Crystal; Symmetry; System; Functional; Maximum first-shell bond length around titanium [angstrom]; Volume change [%]
Ti2W3Ni; C2; at 6 GPa; DFT (r2SCAN); 2.997; -2.660